Computed values

At the PET-OMAD-S (machine-learned potential) level, Al2 Ge4 La1 Sr2 in C2/m, no. 12 shows a shear sound speed (polycrystalline) of 2.467 km s⁻¹ and a Debye temperature from elastic constants of 286.5 K.

At the r2SCAN and r2SCAN+rVV10 level, Cd2 Mg1 Se4 Zn1 in I-4, no. 82 shows an ordinary index of refraction no (E ⊥ c) of 2.407 and a n (E ∥ c) of 2.388.

According to r2SCAN+rVV10, amorphous Ge28As21Se51 (remark: a learned potential made the glass) has a high-frequency relative permittivity (ε∞) of 8.81 and a static dielectric constant of 13.2.

At the r2SCAN level, SrPdZn2Al in Imm2 shows a maximum ρλ over the transport axes of 25.3 ×10⁻¹⁶ Ω m².

According to PBEsol, Mg1 Se2 Te2 Zn3 in P3m1, no. 156 (-1.2% isotropic strain within the (0001) plane) has a frequency of the lowest Γ-point optical mode (negative values denote imaginary frequencies) of 27.14 1/cm.

According to r2SCAN+rVV10, Na3 Pu1 Te6 Ti2 in C2/m, no. 12 has a Vzz(Ti) of 5.57 ×10²¹ V/m², a ηQ(Ti) of 0.14, a size of the Ti NMR quadrupolar coupling CQ of 33.2 MHz and a frequency of the uppermost Ti NQR line of 7.11 MHz.

At the r2SCAN level, Bi1 Pd9 Zr2 in P4/mmm, no. 123 shows a Vzz(Zr) of -0.46 ×10²¹ V/m², a ηQ(Zr) of 0.00, a size of the Zr NMR quadrupolar coupling CQ of 1.94 MHz, a frequency of the uppermost Zr NQR line of 0.583 MHz, a Vzz(Bi) of 11.5 ×10²¹ V/m² and a ηQ(Bi) of 0.00.

At the r2SCAN+rVV10 level, Br2 Ge1 in P2_1/c, no. 14 shows an elastic stiffness constant C46 of -1.0 GPa.

According to LDA, O6 Ru1 Sr2 Ti1 in I4/m, no. 87 (under 20 GPa pressure) has a net magnetization of 0.05 Bohr magnetons per atom.

According to r2SCAN, Au1 Pt2 Sc1 in I4/mmm, no. 139 has an Im ε_inter at ħω = 3 eV of 18 and an Im ε_inter at ħω = 5 eV of 9.7.

According to PBEsol, Pt3 Rh1 Zn4 in P4/mmm, no. 123 has a density of states N(E) averaged over approximately EF ± 0.4 eV of 0.255 states/eV per atom, a shear modulus (VRH average) of 57.72 GPa, a Young's modulus (Voigt–Reuss–Hill average) of 158.3 GPa, an elastic stiffness constant C11 of 321.3 GPa, an elastic stiffness constant C12 of 107.8 GPa and an elastic stiffness constant C13 of 186.2 GPa.

According to r2SCAN, Mg5 Pt4 Rh1 in P4/mmm, no. 123 has a free-carrier plasma energy without interband screening of 5.13 eV, an unscreened plasma energy (minimum over polarisation directions) of 4.67 eV, a lowest plasmon energy ħω_pl of 15.69 eV, a −ε1/ε2 at 633 nm of 0.88, a fraction of incident sunlight absorbed by an opaque specimen of 28 % and a light transmittance τv of a 10 nm layer of 30 %.

At the M08-SO level, Hf2Sn3S10 in P-3m1 shows a computed band gap of 4.06 eV.

According to HSE06, TiRh3 in Pm-3m (+3% uniaxial strain along [111], other dimensions held) (remark: without LO-TO splitting) has a top zone-centre optical mode of 237 1/cm.

At the r2SCAN+rVV10 level, Ce1 Sb2(111) in Cmce, no. 64 (terminated by Sb over Ce and Ce) shows a sphere-integrated magnetisation of the outermost cerium atoms of 1.02 μ_B.

At the r2SCAN level, C2 K2 Pd1 in P-3m1, no. 164 shows an electronic part of the relative permittivity (εel) of 4.95, an ε_ionic of 5.01, an optical refractive index of 2.23, a linear birefringence of 0.971, a reflectivity below the band gap of 0.144 and a high-frequency polarizability α∞ of 16.2 Å³ per formula unit.